We ran HSE on Ca(OH)₂ (space group P3̄m1, No. 164) and found that its formation energy is -1.95 eV/atom. When Ca(OH)2 (P-3m1) is measured, the formation enthalpy is -986.09 kJ/mol (single crystal, 298.15 K, solution calorimetry).